Crystal	Space group	Theory	Result
PbSb2O6-type SrSb2O6	P-31m	r²SCAN	net spin moment 0.0 μB/atom
orthorhombic K₂ZnSi₂O₆	C222₁	r²SCAN	Raman shift Δν̃ of the most intense peak 407 1/cm; area percentage of the strongest Raman peak 23; Raman efficiency of the strongest peak 21 ×10⁻⁹ per cm per sr; total Raman scattering efficiency 91 ×10⁻⁹ per cm per sr; average ion-clamped dielectric constant 2.55